With DFT-HSE06, we obtain for CGT (CrGeTe3) in R-3 a calculated direct gap Eg^dir of 1.34 eV and a calculated band-gap energy (incl. SOC) of 0.60 eV. When it is measured, the band gap is 0.6 eV (indirect, approximate). With DFT-HSE06, we obtain for Li3Ni2Co2O8 in P-1 a calculated direct gap Eg^dir of 0.46 eV. With DFT-HSE06, we obtain for C20H15AuN2Sn in C2/c a calculated direct gap Eg^dir of 4.88 eV, a calculated band-gap energy (incl. SOC) of 4.77 eV and a calculated lowest direct energy gap with spin–orbit effects of 4.80 eV. Calculations on Ag8GeS6 in Pmn2_1 with DFT-HSE06 yield a calculated direct gap Eg^dir of 1.20 eV and a calculated band-gap energy (incl. SOC) of 1.14 eV. In experiments on Ag8GeS6 (Pna21), the band gap is 1.39 eV (single crystal, photocurrent quantum yield spectra) and the band gap is 1.4 eV (single crystal).